- MgGeP2O8 (space group C2/m), +1% uniaxial strain along [001]: r²SCAN+D3(BJ) static εr 8.4
- cubic RhAsS (space group P213): PBEsol, with the gap widened to HSE06's electronic part of the relative permittivity after widening the bandgap to that of HSE06 15.6, total (electronic + ionic) dielectric constant with the gap shifted to that of HSE06 19.9